Calculated properties

According to r2SCAN+rVV10 with HSE06 band edges, a Sr-on-K substitution (Sr_K) in K2AgSb (space group Cmcm, No. 63) (in the growth limit that most favours this defect) has a formation energy with Fermi level at valence band top (charge +1) of -0.50 eV and a formation energy with Fermi level at valence band top (charge 0) of 1.14 eV.
At the r2SCAN meta-GGA level, LaPtSi (space group I41md, No. 109) shows a wavelength (dip in reflectance) of 460 nm and a reflectance (dip in reflectance) of 35 %.
At the an optimally tuned hybrid level, La5NdAl6O18 (space group P321) (remark: 4f levels left out) shows a computed band gap of 6.20 eV.
At the r2SCAN meta-GGA level, Sr2LaY (space group P4mm, No. 99) shows a volume of 44.9 Å³ per atom.